DFT results

AsLa4N3 in Pmmn, orthorhombic by r2SCAN -> unit cell volume 348.5 Å³, number of formula units Z 2, volume per atom 21.78 Å³
B2 PdAl in Pm-3m by PBEsol -> unit-cell volume 28.18 Å³, number of formula units Z 1
As2BaSe4 in P21/c, monoclinic by r2SCAN+rVV10 -> cell volume 1544 Å³, number of formula units Z 8
CaO6Sn2Sr in P4/mmm, tetragonal by LDA+U -> conventional cell volume (10 atoms) 127.9 Å³
BaO6PbTi2 in P4/mmm, tetragonal by LAK -> volume of the conventional unit cell 128.4 Å³, number of formula units Z 1, volume per atom 12.84 Å³
CrMn2Ni in P4/mmm, tetragonal by MEAM (force field) -> unit-cell volume (4 atoms) 47.86 Å³
Pb4S3Se in R-3m, rhombohedral by r2SCAN+rVV10 -> unit cell volume (hexagonal axes) 645.4 Å³, number of formula units Z 3
2H-AgInO2 in P63/mmc by PET-OMat-S (machine-learned potential) -> unit-cell volume (Z = 2) 123.0 Å³